Q: What does r2SCAN+rVV10 give for ordered InTe0.5Se0.5 (P-6m2)?
A: The isochoric heat capacity (50 K) is 23.4 J/(mol K), the isochoric heat capacity (100 K) is 38.4 J/(mol K), the isochoric heat capacity (200 K) is 46.4 J/(mol K), the isochoric heat capacity (298 K) is 48.2 J/(mol K), the isochoric heat capacity (600 K) is 49.4 J/(mol K) and the isochoric heat capacity (1000 K) is 49.8 J/(mol K).

Q: What does r2SCAN meta-GGA give for CuMgCr4Se8 (copper magnesium chromium selenide) (F-43m)?
A: The isochoric heat capacity (50 K) is 91 J/(mol K), the isochoric heat capacity (100 K) is 213 J/(mol K), the isochoric heat capacity (200 K) is 302 J/(mol K), the isochoric heat capacity (298 K) is 326 J/(mol K), the isochoric heat capacity (600 K) is 343 J/(mol K) and the isochoric heat capacity (1000 K) is 347 J/(mol K).